First-principles data

HSE06 hybrid DFT run on amorphous Si3N4, Br interstitial (Br(i)), average over sites (remark: this method missed its lab check in oxides; a learned potential made the glass) finished: unrelaxed charge transition level from E_VBM, +1 → 0 in the +1 geometry = 3.33 eV, vertical transition level (+1 → 0), depth below the conduction band minimum = 0.89 eV, unrelaxed charge transition level from E_VBM, 0 → -1 in the 0 geometry = 2.51 eV, vertical transition level (0 → -1), depth below the conduction band minimum = 1.71 eV
HSE06 hybrid DFT run on Ga5Al2P3Sb4 in Cm, No. 8, Ge dopant on a Sb site (Ge(Sb)) (site 2 of 4), substitution level 1/12 finished: calculated energy of the lowest unoccupied state relative to the highest occupied state = 0.000 eV
PET-OMAD-S (machine-learned potential) run on Ga3AlBSb5 in R3m finished: average volume per atom = 26.4 A^3/atom
r2SCAN+rVV10 run on U2NiSb4 in P-4m2 finished: net magnetization = 0.00 μB/atom